Calculated properties

Crystal; Space group; Case; expt.; Functional; Remark; Result
GaAlSb2; R3m; -; -; r2SCAN + spin-orbit coupling; The undoped crystal's own electrons and holes change the coefficient by 10 μV/K or more up to 10¹⁸ per cm³ at 600 K and up to 10¹⁹ at 900 K, and the second set's often at heavier doping and lower temperature too. Those values hang on the gap, and on giving electrons and holes the same relaxation time. r2SCAN usually makes a gap too narrow. HSE06 gives these bands a gap of 0.81 eV; "intrinsic Seebeck coefficient at 300 K -545 μV/K; intrinsic Seebeck coefficient at 600 K -267 μV/K; intrinsic Seebeck coefficient at 900 K -184 μV/K"
SrZrSi2O7; P21/c; -; -; r2SCAN meta-GGA; -; "V_zz at the Sr nucleus 4.91 ×10²¹ V/m²; electric field gradient asymmetry η at the strontium nucleus 0.91; unsigned quadrupole coupling constant (QCC) of Sr 36.2 MHz; position of the highest-frequency peak in the strontium NQR spectrum 5.61 MHz; V_zz at the Zr nucleus -2.58 ×10²¹ V/m²; electric field gradient asymmetry η at the zirconium nucleus 0.24"
intermetallic BaBi3; No. 221; -; BaBi3 (tetragonal, P4/mmm): superconducting temperature = 5.69 K; PBEsol + spin-orbit coupling; -; "Eliashberg coupling constant λ 1.35; Σλ_ν/λ for the three lowest phonon branches (ν = 1–3) 57 %; SC transition temperature (Tc) 4.8 K; anisotropic superconducting transition temperature 4.8 K; critical temperature T_c estimated with McMillan's equation 4.7 K; superconducting transition temperature from the Allen–Dynes formula 5.1 K"
SbPS; No. 1; -; -; r2SCAN and r2SCAN+rVV10; -; static relative permittivity 12
ordered W0.5Mo0.5S2; No. 187; vacant Mo site, under the most favorable growth conditions for the defect; -; r2SCAN+rVV10 with HSE06 band edges; -; "E_form at the VBM (q = +1) 4.87 eV; E_form at the VBM (q = -2) 5.70 eV; E_form at the VBM (q = -3) 7.19 eV; E_form at the VBM (q = -4) 8.99 eV"
Ga2GeO4; No. 40; -; -; r2SCAN shifted to the HSE06 gap; -; "zero-frequency electronic refractive index 1.85; high-frequency dielectric constant ε_∞ 3.42; real part of the complex refractive index at 589 nm 1.90; Δn(λ → ∞) 0.071; Δn at 589 nm 0.079; Abbe number V_d 25"
magnesium ruthenium boride Mg2Ru5B4; No. 55; -; -; r2SCAN meta-GGA; -; bulk modulus K 247 GPa
lead yttrium telluride PbY5Te4; No. 71; -; -; r2SCAN+rVV10; -; bulk modulus K 65 GPa
NaBiTe2; Fd-3m; temperature: 600, bands: hse06, carriers: holes, doping: 19; -; perturbation theory (r2SCAN); -; AMSET input high-frequency relative permittivity 12.0
SrLa2Ge6; P6/mmm; -; -; r2SCAN meta-GGA; -; volume 25 Å^3/atom
strontium calcium phosphide SrCa2P2; No. 164; -; -; r2SCAN+rVV10; -; "P 3p orbital occupancy per atom 5.0; phosphorus 3p band centre (filled states only, valence band top at zero) -0.82 eV"
sodium lead oxide Na5PbO4; No. 59; -; -; r2SCAN meta-GGA; -; "V_zz at the Pb nucleus -5.81 ×10²¹ V/m²; electric field gradient asymmetry η at the lead nucleus 0.54"
ThRh2B2C; I4/mmm; -; -; PBEsol + spin-orbit coupling; -; energy below which phonons contribute half of the electrical resistivity at 77 K 12 meV
rubidium antimonide RbSb2; No. 12; valence-band holes; -; HSE06 + spin-orbit coupling; -; "Seebeck coefficient at 300 K and a carrier concentration of 1e+18 cm⁻³ 442 μV/K; Seebeck coefficient at 300 K and a carrier concentration of 1e+19 cm⁻³ 249 μV/K; Seebeck coefficient at 300 K and a carrier concentration of 1e+20 cm⁻³ 91 μV/K; Seebeck coefficient at 300 K and a carrier concentration of 1e+21 cm⁻³ 24 μV/K"
KZn2BO3Cl2; No. 155; -; -; r2SCAN + spin-orbit coupling; -; "VB spin splitting 0.00 meV; conduction-band spin splitting Δ_c 0.00 meV"
beta-AlGaO3; -; -; -; r2SCAN shifted to the HSE06 gap; -; "direct absorption onset at α = 1 μm⁻¹ 5.26 eV; calculated onset energy in excess of the band gap E_g 0.12 eV; direct absorption onset at α = 10 μm⁻¹ 6.15 eV; α at 589 nm (direct transitions only) 0.00 per μm; ideal solar conversion efficiency of a 0.5 micron thick PV cell without phonon-assisted absorption 0.0 %"
intermetallic RhPt6Ag; No. 123; -; -; r2SCAN meta-GGA; -; total magnetic moment per atom 0.4 μ_B/atom
K6BrF5; No. 12; -; -; r2SCAN meta-GGA; -; energy spacing of the two uppermost valence bands 0.01 eV
BaYPt2Zn2; P-3m1; -; -; r2SCAN meta-GGA; -; "ε_2 at 0.5 eV excluding the intraband (Drude) term 36; ε_2 at 0.75 eV excluding the intraband (Drude) term 26; ε_2 at 1 eV excluding the intraband (Drude) term 23; ε_2 at 1.25 eV excluding the intraband (Drude) term 21; ε_2 at 1.5 eV excluding the intraband (Drude) term 18; ε_2 at 2 eV excluding the intraband (Drude) term 15"
intermetallic Sr2Pd15Bi2; No. 166; -; -; r2SCAN meta-GGA; -; enthalpy of formation -0.3 eV per atom
intermetallic BaZn5; No. 191; -; -; r2SCAN meta-GGA; -; "hyperbolic window width 0.00 eV; mean imaginary dielectric constant ε₂ due to interband transitions at wavelengths of 800 to 2500 nm 37"
zinc manganese oxide Zn3Mn3O8; No. 12; (1 1 -1)-oriented surface, top layer a half-occupied layer of Zn, then Mn2O4, from the bulk band edges; -; HSE06 hybrid DFT; -; VBM depth below vacuum 5.5 eV
AuAgSe4; P2/c; -; -; r2SCAN meta-GGA; -; mean radius of the first coordination shell around the selenium site 2.627 Å
titanium oxide TiO2; No. 136; diffusion of Ti-site Sr via Ti vacancies, rutile, q=-6; -; HSE06 hybrid DFT; The guest and the vacancy have formal charges of one sign, so they may repel, and be kept together only by the definition; migration barrier for 3D diffusion 1.83 eV
beta-TcCl3; -; temp. 600 K; -; r2SCAN+rVV10; -; "100 × F_cubic/F_harmonic at classical thermal displacements 23; percentage contribution of four-phonon processes to the scattering of heat-carrying phonons 10; coherences' conductivity κ_C as a percentage of total lattice thermal conductivity 4"
Ag(001)/NiGe(210) (MnP structure); -; -; -; r2SCAN+rVV10; -; "work of interfacial separation per unit area 1.88 J m⁻²; work of adhesion (capped at twice the metal surface energy) 1.88 J m⁻²; Young contact angle θ_Y 63 degrees; interfacial distance 1.80 Å"
NiPo; No. 129; -; -; r2SCAN+rVV10; -; "ρ_calc 9.89 g cm⁻³; cohesion energy 3.62 eV per atom; electronic density of states at the Fermi level N(E_F) 0.60 per eV per atom"
Pm-3m PrCd(100)/F-43m CdS(100) interface; -; -; -; r2SCAN+rVV10; this method failed a lab check: work of separation; interface separation energy 2.49 J m⁻²
TiN(001)/AlF3(01−12) (rhombohedral trifluoride structure); -; -; -; r2SCAN+rVV10; this method failed a lab check: a work of adhesion's change between two substrates; "work of interfacial separation per unit area 0.44 J m⁻²; work of adhesion (capped at twice the metal surface energy) 0.44 J m⁻²; Young contact angle θ_Y 139 degrees"
TaVMoRu; P4mm; +1.5% biaxial strain in the (100) plane, other dimensions held; -; DFT (PBEsol); without LO-TO splitting; highest-frequency Γ mode without LO–TO splitting 291 1/cm
ordered MgS0.2Te0.8; No. 160; -; -; r2SCAN meta-GGA; -; volume 31 Å^3/atom
RbGeSbBr6; No. 149; -1% strain applied along the [0001] axis; -; MS-B86bl; -; volume 42 Å^3/atom